* YClBr2 (No. 12): r2SCAN+D3(BJ) (remark: doubtful) mean electron effective mass 1.35 electron masses
* K4Mo3O7(O2)4·2H2O (No. 2): r2SCAN meta-GGA mean electron effective mass 38.00 electron masses
* BiGaSe3 (Ama2): r2SCAN+rVV10 mean electron effective mass 0.26 electron masses
* NaRbK2OI2 (No. 107): SCAN+rVV10 mean electron effective mass 0.35 electron masses